crystal & symmetry & system & theory & result \\
\hline
ZnIn$_{2}$SnAs$_{4}$ (zinc indium tin arsenide) & #121 & evaluated at temperature T = 300 K & r2SCAN+rVV10 & lattice thermal conductivity 17 W/(m·K); lattice thermal conductivity without isotope scattering 17 W/(m·K); lattice thermal conductivity κ$_{L}$ for 100 nm grains 5.7 W/(m·K); thermal diffusivity α (lattice only) 11 mm²/s; isochoric volumetric heat capacity 1.48 MJ/(m³ K); heat-capacity-weighted phonon–phonon linewidth in per cent of frequency 1.2 \\
CaNiF$_{6}$ (calcium nickel fluoride) & #148 & evaluated at temperature T = 300 K & r2SCAN+U & κ$_{lat}$ (a axis) 1.3 W/(m·K); κ$_{ph}$ ∥ b 1.3 W/(m·K); κ$_{L}$,c 1.6 W/(m·K) \\
calcium tantalum oxynitride (CaTaO$_{2}$N) & #26 & evaluated at temperature T = 600 K & r2SCAN & lattice thermal conductivity 2.5 W/(m·K); lattice thermal conductivity without isotope scattering 2.5 W/(m·K); lattice thermal conductivity κ$_{L}$ for 100 nm grains 2.3 W/(m·K); thermal diffusivity α (lattice only) 0.80 mm²/s; isochoric volumetric heat capacity 3.14 MJ/(m³ K); heat-capacity-weighted phonon–phonon linewidth in per cent of frequency 5.8 \\
Rb2CeSc2S6 & C2/m & at 600 K & r2SCAN+rVV10 & κ$_{lat}$ (a axis) 1.3 W/(m·K); κ$_{ph}$ ∥ b 1.2 W/(m·K); κ$_{L}$,c 0.80 W/(m·K) \\